At the r²SCAN+rVV10 level, C-terminated Ti₃AlC(111) covered by Hf(0001) shows an ideal work of separation of 4.63 J/m^2, a work of adhesion (capped at twice the metal surface energy) of 4.33 J/m^2, a θ_c of 0 degrees and an interlayer distance at the interface of 1.25 Å. At the r²SCAN+rVV10 level, Cu₂ZnGeTe₄(100) on a SrF₂(110) substrate shows an ideal work of separation of 0.14 J/m^2, a minimum atom–atom distance between film and substrate of 3.31 Å and an interface dipole of 0.20 eV. According to r²SCAN+rVV10, Ta₂B(101) on a BaMg₂As₂(0001) substrate (remark: this method failed a lab check: work of separation) has an ideal work of separation of 2.42 J/m^2. According to r²SCAN+rVV10, HfN(100) on a CuBSe₂(101) substrate (remark: this method failed a lab check: work of separation) has an ideal work of separation of 1.49 J/m^2. According to r²SCAN+rVV10, a two-layer Zr₅P₂Te₄ slab (remark: this method failed a lab check: work of separation) has a W_sep of 0.385 J/m^2. At the r²SCAN+rVV10 level, V-terminated VB₂(0001) covered by Sn(100) shows an ideal work of separation of 3.59 J/m^2, a work of adhesion (capped at twice the metal surface energy) of 1.19 J/m^2, a θ_c of 0 degrees and an interlayer distance at the interface of 2.18 Å. At the r²SCAN+rVV10 level, TeO₃(112̄0) on an AlInAs₂(100) [zincblende (110)] substrate shows an ideal work of separation of 3.03 J/m^2, a minimum atom–atom distance between film and substrate of 1.68 Å and an interface dipole of 2.98 eV. At the r²SCAN+rVV10 level, SrAg₅(0001) on a Ba₂TiSi₂O₈(100) substrate (remark: this method failed a lab check: work of separation) shows an ideal work of separation of 0.775 J/m^2. According to r²SCAN+rVV10, Ti₄O₅(101) on a Ti₂Se(010) substrate has an ideal work of separation of 2.90 J/m^2, a minimum atom–atom distance between film and substrate of 2.09 Å and an interfacial contact potential of -0.424 eV. According to r²SCAN+rVV10, Si(110) on a Dy₂O₃(110) substrate has an ideal work of separation of 2.01 J/m^2, a minimum atom–atom distance between film and substrate of 1.69 Å and an interface dipole of 2.69 eV. According to r²SCAN+rVV10, NaAlF₄(010) on a Si(100) substrate has an ideal work of separation of 0.177 J/m^2, a minimum atom–atom distance between film and substrate of 3.05 Å and an interface dipole of -0.679 eV. According to r²SCAN+rVV10, P42/mnm MgF2(100) on I4/mmm CaO2(001) has an ideal work of separation of 0.45 J/m^2, a minimum atom–atom distance between film and substrate of 2.11 Å and an interface dipole of 1.67 eV. According to r²SCAN+rVV10, R-3m LiRhO2(10-14) on Fd-3m Si(100), fit 2 has an ideal work of separation of 2.55 J/m^2, a minimum atom–atom distance between film and substrate of 1.66 Å and an interface dipole of -0.740 eV. According to r²SCAN+rVV10, Nb(110) on a Bi₂Te₂S(0001) substrate (remark: this method failed a lab check: work of separation) has an ideal work of separation of 1.94 J/m^2. According to r²SCAN+rVV10, BaNiO₃(101̄0) on a MoSe₂(0001) substrate has an ideal work of separation of 0.356 J/m^2, a minimum atom–atom distance between film and substrate of 3.38 Å and an interface dipole of -0.473 eV. According to r²SCAN+rVV10, ε-GaSe(0001) on a BaO₂(001) substrate has an ideal work of separation of 0.325 J/m^2, a minimum atom–atom distance between film and substrate of 2.99 Å and an interface dipole of 0.246 eV. At the r²SCAN+rVV10 level, Pt(111) on a ferroelectric orthorhombic ZrO₂(110) substrate (remark: this method failed a lab check: work of separation) shows an ideal work of separation of 1.70 J/m^2. According to r²SCAN+rVV10, Fm-3m Ag(111) on P63/mmc Cd(0001) has an ideal work of separation of 1.80 J/m^2, a minimum atom–atom distance between film and substrate of 2.93 Å and an interfacial contact potential of 0.425 eV. According to r²SCAN+rVV10, I41md NbAs(103) on F-43m GaP(110), fit 2 (remark: this method failed a lab check: work of separation) has an ideal work of separation of 1.02 J/m^2. According to r²SCAN+rVV10, P63/mmc Ta4AlC3(0001) on P-3m1 Ta2C(0001) has an ideal work of separation of 6.43 J/m^2, a minimum atom–atom distance between film and substrate of 3.02 Å and an interfacial contact potential of -0.108 eV. According to r²SCAN+rVV10, hexagonal ZnS(101̄0) [4H polytype] on a c-BN(110) substrate has an ideal work of separation of 0.461 J/m^2, a minimum atom–atom distance between film and substrate of 2.06 Å and an interface dipole of 0.135 eV. According to r²SCAN+rVV10, R-3m NaLuS2(10-14) on P4mm BaTiO3(100) has an ideal work of separation of 1.67 J/m^2, a minimum atom–atom distance between film and substrate of 2.37 Å and an interface dipole of 0.134 eV. According to r²SCAN+rVV10, NaI(110) on a BaBiO₃(111) substrate has an ideal work of separation of 0.56 J/m^2, a minimum atom–atom distance between film and substrate of 2.23 Å and an interface dipole of -0.32 eV. According to r²SCAN+rVV10, LiNbO₃(112̄0) covered by Cu(001) (remark: this method failed a lab check: a work of adhesion's change between two substrates) has an ideal work of separation of 0.90 J/m^2, a work of adhesion (capped at twice the metal surface energy) of 0.90 J/m^2 and a θ_c of 124 degrees. At the r²SCAN+rVV10 level, Hf(0001) on a Na₂Te(111) substrate (remark: this method failed a lab check: work of separation) shows an ideal work of separation of 0.676 J/m^2. At the r²SCAN+rVV10 level, Ti₃AlC₂(0001) on a GdAlO₃(110) substrate (remark: this method failed a lab check: work of separation) shows an ideal work of separation of 2.43 J/m^2. At the r²SCAN+rVV10 level, YB₆(110) on an AgGaS₂(101) substrate (remark: this method failed a lab check: work of separation) shows an ideal work of separation of 1.54 J/m^2. According to r²SCAN+rVV10, FeAs₂(010) on a hexagonal Si₃N₄(101̄0) substrate has an ideal work of separation of 1.20 J/m^2, a minimum atom–atom distance between film and substrate of 1.89 Å and an interface dipole of -1.47 eV. According to r²SCAN+rVV10, HoAs(100) on a HfPdSn(100) substrate (remark: this method failed a lab check: work of separation) has an ideal work of separation of 1.52 J/m^2. At the r²SCAN+rVV10 level, SrSn(010) on an Al(111) substrate shows an ideal work of separation of 0.985 J/m^2, a minimum atom–atom distance between film and substrate of 2.99 Å and an interfacial contact potential of -2.09 eV. According to r²SCAN+rVV10, Pm-3n W(100) on I4/mmm WSi2(001) has an ideal work of separation of 5.19 J/m^2, a minimum atom–atom distance between film and substrate of 2.42 Å and an interfacial contact potential of 0.483 eV. At the r²SCAN+rVV10 level, CaO(110) covered by Cd(0001) (remark: this method failed a lab check: a work of adhesion's change between two substrates) shows an ideal work of separation of 1.17 J/m^2, a work of adhesion (capped at twice the metal surface energy) of 0.919 J/m^2 and a θ_c of 0 degrees.